trigonal F6MnSn (space group P312) by r²SCAN+U -> Bader volume averaged over Mn sites 10.1 Å3, Bader volume averaged over Sn sites 9.3 Å3, Bader volume averaged over F sites 14.9 Å3
MnTiO4 (space group I-4m2) by r²SCAN+U -> Bader volume averaged over Mn sites 6.7 Å3, Bader volume averaged over Ti sites 6.8 Å3, Bader volume averaged over O sites 13.0 Å3
Y2NbCo2 (space group Immm) by r2SCAN -> Bader volume averaged over Y sites 16.4 Å3, Bader volume averaged over Nb sites 23.0 Å3, Bader volume averaged over Co sites 20.7 Å3
monoclinic C22H28N2O2S2 (space group C2) by r²SCAN+rVV10 -> Bader volume averaged over C sites 9.6 Å3, Bader volume averaged over H sites 6.6 Å3, Bader volume averaged over O sites 14.9 Å3, Bader volume averaged over N sites 10.8 Å3, Bader volume averaged over S sites 26.5 Å3
hexagonal Sb3Sc2Y3 (space group P6_3/mcm) by r²SCAN+rVV10 -> Bader volume averaged over Y sites 19.4 Å3, Bader volume averaged over Sc sites 13.7 Å3, Bader volume averaged over Sb sites 37.9 Å3
γ-S (space group P2/c) by r²SCAN+rVV10 -> Bader volume averaged over S sites 25.5 Å3
monoclinic F2Pd (space group P2_1/c) by r²SCAN+rVV10 -> Bader volume averaged over Pd sites 16.6 Å3, Bader volume averaged over F sites 12.6 Å3
tetragonal BPd3Y (space group P4mm) by r2SCAN -> Bader volume averaged over Y sites 14.2 Å3, Bader volume averaged over Pd sites 18.5 Å3, Bader volume averaged over B sites 8.2 Å3
tetragonal FeMn2NNi (space group P4/mmm) by r2SCAN -> Bader volume averaged over Mn sites 11.0 Å3, Bader volume averaged over Fe sites 11.3 Å3, Bader volume averaged over Ni sites 15.6 Å3, Bader volume averaged over N sites 9.0 Å3
La3MgAlTe7 (space group P63) by r²SCAN+rVV10 -> Bader volume averaged over La sites 23.5 Å3, Bader volume averaged over Mg sites 6.5 Å3, Bader volume averaged over Al sites 7.8 Å3, Bader volume averaged over Te sites 42.5 Å3
monoclinic B4Fe9Ir3 (space group Pm) by r2SCAN -> Bader volume averaged over Fe sites 9.8 Å3, Bader volume averaged over Ir sites 16.6 Å3, Bader volume averaged over B sites 7.8 Å3
Y5Rh2Ge (space group I4/mcm) by r2SCAN -> Bader volume averaged over Y sites 18.3 Å3, Bader volume averaged over Rh sites 31.1 Å3, Bader volume averaged over Ge sites 37.9 Å3
orthorhombic Ag2GaSr6 (space group Fmmm) by r2SCAN -> Bader volume averaged over Sr sites 30.5 Å3, Bader volume averaged over Ag sites 52.2 Å3, Bader volume averaged over Ga sites 51.8 Å3
monoclinic CoSb6Zn (space group C2/m) by r²SCAN+rVV10 -> Bader volume averaged over Co sites 13.8 Å3, Bader volume averaged over Zn sites 15.5 Å3, Bader volume averaged over Sb sites 28.7 Å3
orthorhombic As2Fr2InK (space group Ibam) by r²SCAN+rVV10 -> Bader volume averaged over Fr sites 46.4 Å3, Bader volume averaged over K sites 21.1 Å3, Bader volume averaged over In sites 22.5 Å3, Bader volume averaged over As sites 42.1 Å3
monoclinic C3SSc6 (space group P2_1/m) by r2SCAN -> Bader volume averaged over Sc sites 12.5 Å3, Bader volume averaged over C sites 19.3 Å3, Bader volume averaged over S sites 25.3 Å3